Calculated properties

[DD-RSH-CAM] Ge(SeO3)2 in Pa-3, O vacancy: (2+/+) charge transition level above the VBM = 2.06 eV, (2+/+) charge transition level below the CBM = 4.89 eV, (+/0) charge transition level above the VBM = 3.75 eV, (+/0) charge transition level below the CBM = 3.20 eV, (0/−) charge transition level above the VBM = 5.95 eV, (0/−) charge transition level below the CBM = 1.00 eV
[r²SCAN with HSE06 band edges] La2ZnTiO6 in P21/c, F on O's site, site 4e at 0.34 0.22 0.04 (remark: further charges may be stable): (+/0) charge transition level above the VBM = 3.89 eV, (+/0) charge transition level below the CBM = 0.80 eV